Calculated properties

Sc4IrNi2Zn in R-3m, no. 166 / MACE-MPA-0 (machine-learned potential) / unit cell volume (hexagonal axes, 24 atoms): 405.8 Å³
cubic CsSnCl3 in Pm-3m, no. 221 / r2SCAN+rVV10 / unit cell volume: 168.2 Å³ / number of formula units Z: 1